Computed values

| Crystal | Symmetry | Theory | Volume in a learned potential, at its own relaxed structure [Å³ per atom] | Formation energy in a learned potential, at its own relaxed structures [eV per atom] | Energy above rivals in a learned potential, at its own relaxed structures [meV per atom] |
|---|---|---|---|---|---|
| Sn5W8O22 | P63/m | the learned potential PET-MAD, at its own relaxed structure and not DFT's | 13.66 | -1.957 | 27 |
| monoclinic HfNi2N | P2_1/m, no. 11 | the learned potential PET-OMATPES, at its own relaxed structure and not DFT's | 11.52 | -0.912 | 75 |